Calculated properties

formula; space group; case; observed; theory; remark; result
Ag(110) (Fm-3m)/InP(110) (F-43m) interface; -; -; Ag on InP: Schottky barrier for electrons = 0.54 eV (single crystal, (110) face, n-type, clean UHV-cleaved surface, I-V), Schottky barrier for holes = 0.78 eV ((100) face, 300 K, p-type, chemically etched surface, photoresponse); r2SCAN+rVV10 with HSE06 band edges; this method failed a lab check: a barrier's change between two metals on one substrate; "electron injection barrier 0.540 eV; hole injection barrier 0.842 eV"
KMgF3(100) (Pm-3m)/Ba3TiS5(001) (I4/mcm) stack; -; -; -; r2SCAN+rVV10 with HSE06 band edges; -; "ΔEv (KMgF3 relative to Ba3TiS5) -6.07 eV; ΔEc (KMgF3 relative to Ba3TiS5) 1.52 eV"
Mg6GeO8; Fm-3m, No. 225; Ge_i; -; DFT-HSE06; further charges may be stable; "transition level (4+/2+) above Ev 3.29 eV; transition level (4+/2+) below Ec 2.89 eV; transition level (2+/0) above Ev 5.24 eV; transition level (2+/0) below Ec 0.94 eV"
a-La0.1818Si0.1818O0.6364; -; Pt_Si, mean across sites; -; DFT-HSE06; "this method missed its lab check; a learned potential made the glass; often inside a band"; "vertical defect level above Ev, charge state 0 to +1 -0.04 eV; vertical (Franck–Condon) 0 → +1 transition level below the CBM 5.88 eV; vertical defect level above Ev, charge state -2 to -3 6.50 eV; vertical (Franck–Condon) -2 → -3 transition level below the CBM -0.62 eV"
intermetallic V11Pt; Immm, No. 71; -; -; DFT-r2SCAN; metallic, and in good metals electrons carry most of the heat; "K/G 3.49; longitudinal sound velocity 6.05 km/s; transverse wave speed cT 2.75 km/s; average speed of sound 3.10 km/s; characteristic Debye temperature Θ 390 K; theoretical minimum κL 1.1 W m⁻¹ K⁻¹"
silver gallium selenide AgGa5Se8; P-42m, No. 111; -; -; r2SCAN+rVV10; -; "shear modulus 20.3 GPa; Young's modulus of elasticity 52.6 GPa; Poisson's coefficient ν 0.29; volumetric mass density 5.28 g/cc; bulk modulus 41.5 GPa; elastic anisotropy index Aᵁ 1.1"
WBSeS2; R3m, No. 160; -; -; HSE06+D3; -; "theoretical min. direct gap 2.28 eV; theoretical band gap in the presence of spin-orbit coupling 1.30 eV; volumetric mass density 6.95 g/cc; ΔE vs. competing phases 33 meV atom⁻¹"
La2Pd9Sn4; P-3m1; -; -; DFT-r2SCAN; -; DOS at the Fermi level (SOC included) 0.51 per eV per atom
O1-NiO2; P-3m1, No. 164; -; -; r2SCAN+U; -; net magnetization 0.00 μ_B/atom
vanadium sulfide VS; P63mc, No. 186; parallel magnetic moments; -; DFT-r2SCAN; -; net magnetization 1.50 μ_B/atom
gallium vanadium oxide GaVO4; C2/m, No. 12; Ga_V; -; r2SCAN with HSE06 band edges; further charges may be stable; "acceptor ionization energy (0/-) 0.96 eV; acceptor level (0/-) below Ec 2.75 eV; double acceptor level (-/2-) above Ev 1.79 eV; double acceptor level (-/2-) below Ec 1.92 eV"
barium titanium oxide BaTiO3; C2221, No. 20; Al_Ti, 4a (0.03, 0, 0); -; r2SCAN with HSE06 band edges; -; transition level (+/-) below Ec 3.07 eV